DFT results

Task: estimate the r2SCAN+rVV10 result for cubic RbSrCl3.
Answer: modulus of rigidity 11.1 GPa, modulus of elasticity in tension 28.9 GPa, Poisson ratio 0.30, ρ_calc 2.63 g cm⁻³, bulk modulus (K) 24.3 GPa and universal anisotropy 4.0

Q: What does r2SCAN meta-GGA give for alpha-TiCr2?
A: The modulus of rigidity is 79.5 GPa, the modulus of elasticity in tension is 212 GPa, the Poisson ratio is 0.33, the ρ_calc is 6.35 g cm⁻³, the bulk modulus (K) is 213 GPa and the universal anisotropy is 0.09.
Measurements on TiCr2 (C14, P63/mmc) find a bulk modulus of 159 GPa.

Q: What does r2SCAN meta-GGA give for YAl3C3 (R3m)?
A: The modulus of rigidity is 138 GPa and the modulus of elasticity in tension is 323 GPa.

Q: What does r2SCAN meta-GGA give for V6InAl (Pm-3)?
A: The modulus of rigidity is 51.9 GPa, the modulus of elasticity in tension is 136 GPa, the Poisson ratio is 0.31, the ρ_calc is 6.15 g cm⁻³, the bulk modulus (K) is 117 GPa and the universal anisotropy is 0.02.

Task: estimate the r2SCAN meta-GGA result for Bi12O16(PO4) (I23).
Answer: modulus of rigidity 29 GPa and modulus of elasticity in tension 75 GPa

Q: What does r2SCAN meta-GGA give for Hf3ZrN (Pm-3m, no. 221)?
A: The modulus of rigidity is 81.1 GPa, the modulus of elasticity in tension is 206 GPa, the Poisson ratio is 0.27, the ρ_calc is 11.6 g cm⁻³, the bulk modulus (K) is 149 GPa and the universal anisotropy is 0.33.

Q: What does r2SCAN meta-GGA give for Ta2O5 (C2/m, no. 12)?
A: The modulus of rigidity is 26.1 GPa, the modulus of elasticity in tension is 69.4 GPa, the Poisson ratio is 0.33, the ρ_calc is 5.98 g cm⁻³, the bulk modulus (K) is 17.7 GPa and the universal anisotropy is 15.
When Ta2O5 (phase not stated) is measured, the shear modulus is 58 GPa (effective C44 of textured sputtered film, surface acoustic waves), the Young's modulus is 116 GPa (film, ion-beam sputtered, 150 nm on fused silica, nanoindentation continuous stiffness) and the Poisson's ratio is 0.23 (deposited film). When Ta2O5 (rhombic) is measured, the density is 8.2 g/cm³.

Q: What does r2SCAN meta-GGA give for La2InSn (Amm2, no. 38)?
A: The modulus of rigidity is 30.3 GPa, the modulus of elasticity in tension is 76.7 GPa, the Poisson ratio is 0.27, the ρ_calc is 6.49 g cm⁻³, the bulk modulus (K) is 54.4 GPa and the universal anisotropy is 0.76.